First-principles data

HSE06+D3 gives monoclinic As1 O3 Sb1 in #14 a unit cell volume (Z = 4) of 332.9 Å³. PET-OMAD-S (machine-learned potential) predicts that tetragonal Al5 Cu1 Zr1 in #123 has a cell volume V (7 atoms) of 114.9 Å³. r2SCAN meta-GGA predicts that orthorhombic Ca3 Cu4 in #71 has a cell volume of 305.8 Å³ and a number of atoms in the cell of 14. r2SCAN+rVV10 predicts that Sr2P3 in P21/c has a volume of the conventional unit cell of 981.2 Å³ and a number of atoms in the cell of 40.